| compound | symmetry | system | functional | remark | result |
|---|---|---|---|---|---|
| SrPbMn₂Cl₈ | I4̄m2, no. 119 | - | r2SCAN+U+rVV10 | - | average Bader charge of Sr 1.66 e; average Bader charge of Pb 1.40 e; average Bader charge of Mn 1.42 e; average Bader charge of Cl -0.74 e |
| BeZrTe | P3̄m1, no. 164 | - | r²SCAN | - | mass per unit volume 5.87 g/cm3; decomposition energy (negative if stable) 236 meV/atom; cohesion energy 4.44 eV atom⁻¹; DOS at the Fermi level 0.76 per eV per atom |
| SrIr2In2 | P21/m | - | r²SCAN | - | average Bader charge of Sr 1.43 e; average Bader charge of Ir -1.18 e; average Bader charge of In 0.47 e |
| tetrapalladium sulfide (Pd₄S) | P4̄2₁c, no. 114 | - | r²SCAN | - | shortest Pd–S bond length 2.34 Å |
| SrZr(PO₄)₂ | P1̄, no. 2 | n-type conduction | r2SCAN + spin-orbit coupling | The electrons are so heavy that they may hop rather than move in bands, which the calculation assumes | Seebeck coefficient at 600 K and a carrier concentration of 1e+18 cm⁻³ -786 uV/K; Seebeck coefficient at 600 K and a carrier concentration of 1e+19 cm⁻³ -587 uV/K; Seebeck coefficient at 600 K and a carrier concentration of 1e+20 cm⁻³ -389 uV/K; Seebeck coefficient at 600 K and a carrier concentration of 1e+21 cm⁻³ -190 uV/K |
| Mn₂FeCr₃O₈ | R3̄m, no. 166 | - | r2SCAN+U and HSE06 | - | maximum polar-mode LO frequency ω_LO 685 cm⁻¹ |
| BaLu₂O₄ | Cmcm, no. 63 | - | PET-MAD-S 1.6 (machine-learned potential) | - | average volume per atom 15 Å³/atom |
| A-lanthana | - | F_{O}-Sr_{La} complex | HSE06 | - | binding energy (E_F at midgap, positive means attraction) 0.22 eV; binding energy (E_F at the CBM, positive means attraction) -0.03 eV |
| pyrite-type SiN₂ | - | - | evGW0 from r2SCAN | - | minimum vertical QP gap in eigenvalue-only self-consistent GW with fixed W (evGW0) 8.07 eV |
| Hf3Ti2Ge3 | P63/mcm | - | r²SCAN | - | formation energy -0.8 eV atom⁻¹ |
| B₄AsP₃ | Pmn2₁, no. 31 | - | r²SCAN | - | average volume per atom 12 Å³/atom |
| La₂Y₄Sn₃O₂ | I4/mmm, no. 139 | - | r²SCAN | - | electron occupation of the 5d subshell per lanthanum atom 1.9; normalized first moment of the occupied La 5d projected density of states about E_F -2.01 eV; electron occupation of the 4f subshell per lanthanum atom 0.1; normalized first moment of the occupied La 4f projected density of states about E_F -1.68 eV; electron occupation of the 4d subshell per yttrium atom 1.8; normalized first moment of the occupied Y 4d projected density of states about E_F -2.88 eV |